Computed values

Q: What does r²SCAN+rVV10 give for melt-quenched amorphous N-Si-H (35 at.% Si and 25 at.% H, balance N, density 2.062 g/cm³) (remark: a learned potential made the glass; this method failed its lab check; its conductivities tend to be low)?
A: The 600 K thermal conductivity by the Allen-Feldman (AF) method is 0.907 W/m-K.

Q: What does r²SCAN+rVV10 give for amorphous La59Hf29Al12 oxide (remark: a learned potential made the glass; this method failed its lab check; its conductivities tend to be low)?
A: The 100 K thermal conductivity by the Allen-Feldman (AF) method is 0.400 W/m-K, the 150 K thermal conductivity by the Allen-Feldman (AF) method is 0.537 W/m-K, the 200 K thermal conductivity by the Allen-Feldman (AF) method is 0.632 W/m-K, the 250 K thermal conductivity by the Allen-Feldman (AF) method is 0.696 W/m-K, the 400 K thermal conductivity by the Allen-Feldman (AF) method is 0.791 W/m-K and the 500 K thermal conductivity by the Allen-Feldman (AF) method is 0.819 W/m-K.

Task: estimate the r²SCAN+rVV10 result for amorphous Al30Si30Y26P14 oxide (remark: a learned potential made the glass; this method failed its lab check; its conductivities tend to be low).
Answer: 600 K thermal conductivity by the Allen-Feldman (AF) method 0.902 W/m-K

Task: estimate the r²SCAN+rVV10 result for melt-quenched amorphous HfAlZrOxNy (Hf:Al:Zr = 80:11:9, O:N = 81:19) (remark: a learned potential made the glass; this method failed its lab check; its conductivities tend to be low).
Answer: 600 K thermal conductivity by the Allen-Feldman (AF) method 0.977 W/m-K

Q: What does r²SCAN+rVV10 give for melt-quenched amorphous Ge0.17As0.1Te0.73 (remark: a learned potential made the glass; this method failed its lab check; its conductivities tend to be low)?
A: The 600 K thermal conductivity by the Allen-Feldman (AF) method is 0.124 W/m-K.

Task: estimate the r²SCAN+rVV10 result for amorphous Nb44Ti38W11Si7 oxide (remark: a learned potential made the glass; this method failed its lab check; its conductivities tend to be low).
Answer: 600 K thermal conductivity by the Allen-Feldman (AF) method 0.915 W/m-K

Task: estimate the r²SCAN+rVV10 result for melt-quenched amorphous Ta0.78Ti0.17Si0.05O2.39 (remark: a learned potential made the glass; this method failed its lab check; its conductivities tend to be low).
Answer: 600 K thermal conductivity by the Allen-Feldman (AF) method 0.830 W/m-K

Q: What does r²SCAN+rVV10 give for melt-quenched amorphous In0.66Hf0.28Zn0.06O1.61 (remark: a learned potential made the glass; this method failed its lab check; its conductivities tend to be low)?
A: The 600 K thermal conductivity by the Allen-Feldman (AF) method is 0.899 W/m-K.

Task: estimate the r²SCAN+rVV10 result for melt-quenched amorphous SiYOxNy (Si:Y = 61:39, O:N = 69:31) (remark: a learned potential made the glass; this method failed its lab check; its conductivities tend to be low).
Answer: 100 K thermal conductivity by the Allen-Feldman (AF) method 0.393 W/m-K, 150 K thermal conductivity by the Allen-Feldman (AF) method 0.541 W/m-K, 200 K thermal conductivity by the Allen-Feldman (AF) method 0.644 W/m-K, 250 K thermal conductivity by the Allen-Feldman (AF) method 0.719 W/m-K, 400 K thermal conductivity by the Allen-Feldman (AF) method 0.849 W/m-K and 500 K thermal conductivity by the Allen-Feldman (AF) method 0.895 W/m-K

Task: estimate the r²SCAN+rVV10 result for melt-quenched amorphous Sn0.69Zn0.31O1.69 (remark: a learned potential made the glass; this method failed its lab check; its conductivities tend to be low).
Answer: 600 K thermal conductivity by the Allen-Feldman (AF) method 0.916 W/m-K

Q: What does r²SCAN+rVV10 give for melt-quenched amorphous Zn0.42Sn0.27Ge0.18Al0.13O1.515 (remark: a learned potential made the glass; this method failed its lab check; its conductivities tend to be low)?
A: The 600 K thermal conductivity by the Allen-Feldman (AF) method is 0.890 W/m-K.

Q: What does r²SCAN+rVV10 give for melt-quenched amorphous Ge0.18Si0.12Te0.7 (remark: a learned potential made the glass; this method failed its lab check; its conductivities tend to be low)?
A: The 100 K thermal conductivity by the Allen-Feldman (AF) method is 0.115 W/m-K, the 150 K thermal conductivity by the Allen-Feldman (AF) method is 0.119 W/m-K, the 200 K thermal conductivity by the Allen-Feldman (AF) method is 0.120 W/m-K, the 250 K thermal conductivity by the Allen-Feldman (AF) method is 0.121 W/m-K, the 400 K thermal conductivity by the Allen-Feldman (AF) method is 0.122 W/m-K and the 500 K thermal conductivity by the Allen-Feldman (AF) method is 0.122 W/m-K.

Task: estimate the r²SCAN+rVV10 result for amorphous Sn58Ga22Al20 oxide (remark: a learned potential made the glass; this method failed its lab check; its conductivities tend to be low).
Answer: 100 K thermal conductivity by the Allen-Feldman (AF) method 0.426 W/m-K, 150 K thermal conductivity by the Allen-Feldman (AF) method 0.588 W/m-K, 200 K thermal conductivity by the Allen-Feldman (AF) method 0.704 W/m-K, 250 K thermal conductivity by the Allen-Feldman (AF) method 0.788 W/m-K, 400 K thermal conductivity by the Allen-Feldman (AF) method 0.923 W/m-K and 500 K thermal conductivity by the Allen-Feldman (AF) method 0.965 W/m-K

Q: What does r²SCAN+rVV10 give for melt-quenched amorphous Ge0.42Sb0.23Se0.35 (remark: a learned potential made the glass; this method failed its lab check; its conductivities tend to be low)?
A: The 100 K thermal conductivity by the Allen-Feldman (AF) method is 0.166 W/m-K, the 150 K thermal conductivity by the Allen-Feldman (AF) method is 0.177 W/m-K, the 200 K thermal conductivity by the Allen-Feldman (AF) method is 0.181 W/m-K, the 250 K thermal conductivity by the Allen-Feldman (AF) method is 0.183 W/m-K, the 400 K thermal conductivity by the Allen-Feldman (AF) method is 0.186 W/m-K and the 500 K thermal conductivity by the Allen-Feldman (AF) method is 0.186 W/m-K.

Task: estimate the r²SCAN+rVV10 result for amorphous In73Ga27 oxide (remark: a learned potential made the glass; this method failed its lab check; its conductivities tend to be low).
Answer: 600 K thermal conductivity by the Allen-Feldman (AF) method 0.858 W/m-K

Task: estimate the r²SCAN+rVV10 result for melt-quenched amorphous Zn0.61Sn0.39O1.39 (remark: a learned potential made the glass; this method failed its lab check; its conductivities tend to be low).
Answer: 100 K thermal conductivity by the Allen-Feldman (AF) method 0.461 W/m-K, 150 K thermal conductivity by the Allen-Feldman (AF) method 0.604 W/m-K, 200 K thermal conductivity by the Allen-Feldman (AF) method 0.701 W/m-K, 250 K thermal conductivity by the Allen-Feldman (AF) method 0.767 W/m-K, 400 K thermal conductivity by the Allen-Feldman (AF) method 0.868 W/m-K and 500 K thermal conductivity by the Allen-Feldman (AF) method 0.898 W/m-K

Q: What does r²SCAN+rVV10 give for melt-quenched amorphous In0.54Sn0.3Zn0.16O1.57 (remark: a learned potential made the glass; this method failed its lab check; its conductivities tend to be low)?
A: The 100 K thermal conductivity by the Allen-Feldman (AF) method is 0.446 W/m-K, the 150 K thermal conductivity by the Allen-Feldman (AF) method is 0.586 W/m-K, the 200 K thermal conductivity by the Allen-Feldman (AF) method is 0.684 W/m-K, the 250 K thermal conductivity by the Allen-Feldman (AF) method is 0.751 W/m-K, the 400 K thermal conductivity by the Allen-Feldman (AF) method is 0.854 W/m-K and the 500 K thermal conductivity by the Allen-Feldman (AF) method is 0.885 W/m-K.

Q: What does r²SCAN+rVV10 give for melt-quenched amorphous Ge0.05Sb0.27Se0.18S0.5 (remark: a learned potential made the glass; this method failed its lab check; its conductivities tend to be low)?
A: The 600 K thermal conductivity by the Allen-Feldman (AF) method is 0.176 W/m-K.

Q: What does r²SCAN+rVV10 give for melt-quenched amorphous AlMgOxNy (Al:Mg = 53:47, O:N = 91:9) (remark: a learned potential made the glass; this method failed its lab check; its conductivities tend to be low)?
A: The 600 K thermal conductivity by the Allen-Feldman (AF) method is 1.75 W/m-K.

Q: What does r²SCAN+rVV10 give for melt-quenched amorphous YHfLaOxNy (Y:Hf:La = 39:38:23, O:N = 55:45) (remark: a learned potential made the glass; this method failed its lab check; its conductivities tend to be low)?
A: The 600 K thermal conductivity by the Allen-Feldman (AF) method is 0.835 W/m-K.

Q: What does r²SCAN+rVV10 give for melt-quenched amorphous Ge0.35As0.3Se0.35 (remark: a learned potential made the glass; this method failed its lab check; its conductivities tend to be low)?
A: The 100 K thermal conductivity by the Allen-Feldman (AF) method is 0.164 W/m-K, the 150 K thermal conductivity by the Allen-Feldman (AF) method is 0.176 W/m-K, the 200 K thermal conductivity by the Allen-Feldman (AF) method is 0.181 W/m-K, the 250 K thermal conductivity by the Allen-Feldman (AF) method is 0.184 W/m-K, the 400 K thermal conductivity by the Allen-Feldman (AF) method is 0.187 W/m-K and the 500 K thermal conductivity by the Allen-Feldman (AF) method is 0.188 W/m-K.

Q: What does r²SCAN+rVV10 give for amorphous Si73H16B11 at 2.262 g/cm³ (remark: a learned potential made the glass; this method failed its lab check; its conductivities tend to be low)?
A: The 100 K thermal conductivity by the Allen-Feldman (AF) method is 0.409 W/m-K, the 150 K thermal conductivity by the Allen-Feldman (AF) method is 0.532 W/m-K, the 200 K thermal conductivity by the Allen-Feldman (AF) method is 0.602 W/m-K, the 250 K thermal conductivity by the Allen-Feldman (AF) method is 0.644 W/m-K, the 400 K thermal conductivity by the Allen-Feldman (AF) method is 0.700 W/m-K and the 500 K thermal conductivity by the Allen-Feldman (AF) method is 0.715 W/m-K.

Q: What does r²SCAN+rVV10 give for melt-quenched amorphous Ga0.39Sn0.39Zn0.22O1.585 (remark: a learned potential made the glass; this method failed its lab check; its conductivities tend to be low)?
A: The 100 K thermal conductivity by the Allen-Feldman (AF) method is 0.452 W/m-K, the 150 K thermal conductivity by the Allen-Feldman (AF) method is 0.604 W/m-K, the 200 K thermal conductivity by the Allen-Feldman (AF) method is 0.709 W/m-K, the 250 K thermal conductivity by the Allen-Feldman (AF) method is 0.782 W/m-K, the 400 K thermal conductivity by the Allen-Feldman (AF) method is 0.896 W/m-K and the 500 K thermal conductivity by the Allen-Feldman (AF) method is 0.931 W/m-K.